DFT results

- Mn4NiAl5 (P4/mmm), +2% biaxial strain in the (100) plane: PBEsol+DMFT maximum long-time d-shell magnetic moment in the paramagnetic phase 2.695 μ_B, maximum equal-time d-shell moment 3.062 μ_B
- MoHfCa2O6 (No. 225): PBEsol+DMFT maximum long-time d-shell magnetic moment in the paramagnetic phase 1.455 μ_B, maximum equal-time d-shell moment 2.021 μ_B, quasiparticle mass enhancement 2.987